Task: estimate the r2SCAN result for tetragonal TaAu₃Zn₂ (space group P4/mmm, #123).
Answer: Bader volume averaged over Ta sites 14.4 Å3, Bader volume averaged over Au sites 19.8 Å3 and Bader volume averaged over Zn sites 11.6 Å3

Q: What does r2SCAN give for hexagonal SrLa₂Si₆ (space group P6/mmm, #191)?
A: The Bader volume averaged over Sr sites is 18.4 Å3, the Bader volume averaged over La sites is 23.0 Å3 and the Bader volume averaged over Si sites is 22.3 Å3.

Task: estimate the r2SCAN result for CaZnO2 (space group Pna21).
Answer: Bader volume averaged over Ca sites 12.9 Å3, Bader volume averaged over Zn sites 11.4 Å3 and Bader volume averaged over O sites 16.1 Å3

Q: What does r2SCAN give for Nb5AlP2 (space group I4/mcm)?
A: The Bader volume averaged over Nb sites is 15.9 Å3, the Bader volume averaged over Al sites is 16.1 Å3 and the Bader volume averaged over P sites is 16.4 Å3.

Task: estimate the r2SCAN result for orthorhombic La₃Co₄ (space group Immm, #71).
Answer: Bader volume averaged over La sites 24.2 Å3 and Bader volume averaged over Co sites 20.2 Å3

Task: estimate the r2SCAN+U result for triclinic Ce₄MgTi₃O₁₂ (space group P1̄, #2).
Answer: Bader volume averaged over Ce sites 17.0 Å3, Bader volume averaged over Mg sites 4.5 Å3, Bader volume averaged over Ti sites 7.4 Å3 and Bader volume averaged over O sites 12.6 Å3

Task: estimate the r2SCAN result for tetragonal Ca₂Ni₃RhP₄ (space group P4̄m2, #115).
Answer: Bader volume averaged over Ca sites 12.1 Å3, Bader volume averaged over Ni sites 12.3 Å3, Bader volume averaged over Rh sites 17.3 Å3 and Bader volume averaged over P sites 17.2 Å3

Q: What does r2SCAN give for ScMgAu2Ga2 (space group P-3m1)?
A: The Bader volume averaged over Sc sites is 11.1 Å3, the Bader volume averaged over Mg sites is 6.3 Å3, the Bader volume averaged over Au sites is 27.8 Å3 and the Bader volume averaged over Ga sites is 17.3 Å3.

Q: What does r2SCAN give for Sr3ZnIn2 (space group Cmmm)?
A: The Bader volume averaged over Sr sites is 22.0 Å3, the Bader volume averaged over Zn sites is 38.2 Å3 and the Bader volume averaged over In sites is 44.3 Å3.

Task: estimate the r2SCAN+rVV10 result for C7H3N2O6Rb (space group C2/c).
Answer: Bader volume averaged over Rb sites 26.3 Å3, Bader volume averaged over C sites 8.8 Å3, Bader volume averaged over O sites 17.1 Å3, Bader volume averaged over N sites 6.7 Å3 and Bader volume averaged over H sites 5.9 Å3

Q: What does r2SCAN give for orthorhombic Sc₃Pd₄P₄ (space group Immm, #71)?
A: The Bader volume averaged over Sc sites is 10.9 Å3, the Bader volume averaged over Pd sites is 16.9 Å3 and the Bader volume averaged over P sites is 18.2 Å3.

Task: estimate the r2SCAN+rVV10 result for monoclinic C₁₁H₁₅N₃O₆S (space group P2₁, #4).
Answer: Bader volume averaged over C sites 7.4 Å3, Bader volume averaged over H sites 5.4 Å3, Bader volume averaged over O sites 16.9 Å3, Bader volume averaged over N sites 12.9 Å3 and Bader volume averaged over S sites 6.8 Å3

Q: What does r2SCAN give for Li3Bi2PuSe6 (space group C2/m)?
A: The Bader volume averaged over Li sites is 4.2 Å3, the Bader volume averaged over Bi sites is 23.1 Å3, the Bader volume averaged over Pu sites is 21.6 Å3 and the Bader volume averaged over Se sites is 35.5 Å3.

Q: What does r2SCAN give for Sr2Ni4Sb3As (space group P-4m2)?
A: The Bader volume averaged over Sr sites is 18.0 Å3, the Bader volume averaged over Ni sites is 15.7 Å3, the Bader volume averaged over Sb sites is 26.0 Å3 and the Bader volume averaged over As sites is 21.8 Å3.

Q: What does r2SCAN give for triclinic Ag₂Cu(NO₃)₄ (space group P1̄, #2)?
A: The Bader volume averaged over Ag sites is 19.0 Å3, the Bader volume averaged over Cu sites is 10.5 Å3, the Bader volume averaged over N sites is 5.7 Å3 and the Bader volume averaged over O sites is 13.5 Å3.

Q: What does r2SCAN give for tetragonal Co₂Pt (space group I4/mmm, #139)?
A: The Bader volume averaged over Co sites is 10.5 Å3 and the Bader volume averaged over Pt sites is 16.3 Å3.